DD-RSH-CAM run on HgCu2SiTe3S [Cm], La substitutional on Hg finished: transition level above valence band (+1/0) = 0.95 eV, transition level below conduction band (+1/0) = 0.01 eV
HSE06 hybrid DFT run on cuprous thiocyanate [P6_3mc], P substitutional on S finished: transition level above valence band (0/-1) = 1.09 eV, transition level below conduction band (0/-1) = 2.10 eV
r²SCAN+rVV10 with HSE06 band edges run on h-boron nitride [P6_3/mmc], B vacancy defect (remark: The perfect crystal gains by a distortion that a defect or a carrier set off in another calculation, so it is probably unstable at 0 K, and these numbers are for the undistorted form) finished: transition level above valence band (-1/-2) = 4.42 eV, transition level below conduction band (-1/-2) = 0.45 eV
HSE06 hybrid DFT run on a-Ge0.3333O0.6667, Ti substitutional on Ge, mean over sites (remark: this method failed its lab check; a learned potential made the glass) finished: transition level above valence band (+1/0) = 0.48 eV, transition level below conduction band (+1/0) = 4.75 eV, transition level above valence band (-1/-2) = 5.19 eV, transition level below conduction band (-1/-2) = 0.04 eV
HSE06 hybrid DFT run on wurtzite GaAs [P63mc], Mg on Ga's site finished: transition level above valence band (0/-1) = 0.04 eV, transition level below conduction band (0/-1) = 1.31 eV [experimental value: GaAs (zincblende, F-43m): defect level above the valence band = 0.028 eV (for Mg, acceptor), defect level above the valence band = 0.028 eV (for Mg, acceptor, Ga site)]
HSE06 hybrid DFT run on IGZO [R3m], Br substitutional on O, site 3a at 0 0 0.36 (remark: further charges may be stable) finished: transition level above valence band (+1/0) = 3.00 eV, transition level below conduction band (+1/0) = 0.03 eV
DD-RSH-CAM run on Pb5ZrTi4O15 [Cmm2], Pb vacancy, site 2a at 0 0 0 finished: transition level above valence band (0/-2) = 0.46 eV, transition level below conduction band (0/-2) = 3.46 eV
HSE06 hybrid DFT run on barium aluminum borate difluoride [P-62c], K substitutional on Ba (remark: further charges may be stable) finished: transition level above valence band (0/-1) = 0.72 eV, transition level below conduction band (0/-1) = 7.58 eV
r²SCAN with HSE06 band edges run on yttrium vanadate [Cmcm], native O interstitial finished: transition level above valence band (-1/-2) = 3.12 eV, transition level below conduction band (-1/-2) = 1.76 eV
HSE06 hybrid DFT run on wurtzite aluminium arsenide [P6_3mc], native As interstitial (remark: further charges may be stable) finished: transition level above valence band (+3/+1) = 0.15 eV, transition level below conduction band (+3/+1) = 2.24 eV, transition level above valence band (+1/0) = 0.49 eV, transition level below conduction band (+1/0) = 1.90 eV, transition level above valence band (0/-1) = 1.13 eV, transition level below conduction band (0/-1) = 1.27 eV
HSE06 hybrid DFT run on CuLa3SiS7 [P6_3], La vacancy defect finished: transition level above valence band (+2/+1) = 0.26 eV, transition level below conduction band (+2/+1) = 2.41 eV, transition level above valence band (+1/-2) = 0.85 eV, transition level below conduction band (+1/-2) = 1.82 eV, transition level above valence band (-2/-3) = 1.27 eV, transition level below conduction band (-2/-3) = 1.40 eV
r²SCAN+rVV10 with HSE06 band edges run on GaMgAgSe3 [Cm], Tb substitutional on Ag (remark: further charges may be stable; 4f levels left out) finished: transition level above valence band (+2/0) = 1.06 eV, transition level below conduction band (+2/0) = 0.24 eV